First-principles data

triclinic Au3BiSb in #2
functional: r²SCAN
states at the Fermi level per eV per atom of its element (Au 5d): 0.095
states at the Fermi level per eV per atom of its element (Bi 6s): 0.018
states at the Fermi level per eV per atom of its element (Bi 6p): 0.53
states at the Fermi level per eV per atom of its element (Sb 5s): 0.043
states at the Fermi level per eV per atom of its element (Sb 5p): 0.50

tetragonal CSe4Y5 in #87
functional: GGA-PBEsol
density of states within about 0.2 eV of the Fermi level: 0.432 states/eV per atom
shear modulus (Hill average): 50.44 GPa
Young's modulus (Hill average): 126.8 GPa
Poisson's ratio (Hill average): 0.257
longitudinal speed of sound in a polycrystal: 5.112 km/s
transverse speed of sound in a polycrystal: 2.925 km/s

wolframite-type MgO4W
functional: RPBE
energy of formation: -2.28 eV/atom
experimental value: formation enthalpy -1518.3 kJ/mol, or -2.6227 eV/atom (298 K, drop solution calorimetry)

Fe5Pt6Cu in Cmmm
functional: r²SCAN
resistivity times mean free path along worst axis: 15.8 ×10⁻¹⁶ Ω m²
spin polarisation of current: 74 %